Simulation summary

| compound | space group | theory | wavelength (dip in reflectance) [nm] | reflectance (dip in reflectance) [%] |
|---|---|---|---|---|
| Y3AgAu2 | P4/mmm | r²SCAN | 440 | 28 |